Computed values

AgCu2Sn [Ama2] by PBE → volume of the unit cell 262.1 Å³, number of atoms in the cell 16
hexagonal MnO [P6₃/mmc] by r2SCAN+U → volume of the unit cell 50.80 Å³, number of atoms in the cell 4, volume per atom 12.70 Å³
orthorhombic CMgZr₃ [Cmcm] by r2SCAN → volume of the unit cell 388.4 Å³, number of formula units Z 4, volume per atom 19.42 Å³
rhombohedral Al₂B₂P₃Sb [R3m] by PET-OMAD-S (machine-learned potential) → volume of the unit cell (hexagonal axes) 419.7 Å³, number of atoms in the cell 24
trigonal Mg₃SSe₂ [P3m1] by r2SCAN → volume of the unit cell (12 atoms) 299.3 Å³
monoclinic CrIO₆Rb [C2] by r2SCAN → volume of the unit cell 285.1 Å³, number of atoms in the cell 18
rhombohedral GaO₄YZn [R3m] by PBEsol → volume of the unit cell (hexagonal axes, 21 atoms) 256.9 Å³, volume per atom 12.23 Å³
FeTe [Cmcm] by PBEsol → volume of the unit cell 133.7 Å³, number of atoms in the cell 8
RuCo5 [C2/m] by PET-OMat-S (machine-learned potential) → volume of the unit cell (12 atoms) 137.2 Å³
orthorhombic FeGe₂Se₅ [C222₁] by r2SCAN → volume of the unit cell (32 atoms) 831.0 Å³
rhombohedral Hf₆Zn₇ [R3̄m] by PBEsol → volume of the unit cell (hexagonal axes) 655.2 Å³, number of formula units Z 3
orthorhombic ordered InAs₀.₅P₀.₅ [Pmn2₁] by r2SCAN → volume of the unit cell (8 atoms) 216.6 Å³
trigonal AlGa₅N₂Sb₄ [P3m1] by r2SCAN → volume of the unit cell 274.9 Å³, number of formula units Z 1
tetragonal MnNiS₂ [P4̄m2] by rev-vdW-DF2 → volume of the unit cell 64.35 Å³, number of formula units Z 1
cubic Cu₄ScSn [F4̄3m] by r2SCAN → volume of the unit cell (24 atoms) 349.0 Å³, volume per atom 14.54 Å³
tetragonal CoHf₅Zn₄ [P4/mmm] by r2SCAN → volume of the unit cell 171.5 Å³, number of formula units Z 1
tetragonal CuNi₄Rh₅ [P4/mmm] by MACE-MPA-0 (machine-learned potential) → volume of the unit cell 128.7 Å³, number of atoms in the cell 10
Cd6SSe5 [P3m1] by PET-OMat-S (machine-learned potential) → volume of the unit cell 351.1 Å³, number of formula units Z 1, volume per atom 29.26 Å³
rhombohedral CdCu₃HfO₆ [R3m] by r2SCAN → volume of the unit cell (hexagonal axes, 33 atoms) 426.7 Å³
cubic Ba₂IrMgO₆ [Fm3̄m] by r2SCAN → volume of the unit cell 527.6 Å³, number of atoms in the cell 40
tetragonal TiW₃ [P4/nmm] by PBEsol → volume of the unit cell (8 atoms) 126.2 Å³
rhombohedral Bi₂S₆SnZr [R3̄m] by r2SCAN+rVV10 → volume of the unit cell (hexagonal axes, Z = 3) 708.9 Å³
triclinic AlPS₃Se [P1] by r2SCAN → volume of the unit cell (6 atoms) 143.1 Å³, volume per atom 23.85 Å³
Ba2Sr2ZnAu [P-4m2] by WC → volume of the unit cell (Z = 1) 220.5 Å³, volume per atom 36.75 Å³
V3O5F [Pm] by r2SCAN+U+rVV10 → volume of the unit cell (18 atoms) 182.3 Å³
MnRhNiAl [Pmmm] by HISS (remark: doubtful: it relaxed to a cell whose proportions differ from the given one's by over 8%) → volume of the unit cell 52.56 Å³, number of atoms in the cell 4
tetragonal AgNPtSr₂ [P4/mmm] by mBEEF → volume of the unit cell 114.6 Å³, number of formula units Z 1
tetragonal CrFeNb₂ [P4/mmm] by PBEsol → volume of the unit cell 56.04 Å³, number of formula units Z 1
hexagonal MoReSe₄ [P6̄m2] by PBE+D3(BJ) → volume of the unit cell 116.0 Å³, number of atoms in the cell 6, volume per atom 19.34 Å³
Ni4Pd [Immm] by r2SCAN → volume of the unit cell (Z = 2) 115.1 Å³, volume per atom 11.51 Å³
rutile MgF2 [P42/mnm] by LDA → volume of the unit cell (6 atoms) 64.27 Å³
Cu3Au-type Ir₃V by MS2 → volume of the unit cell (4 atoms) 54.48 Å³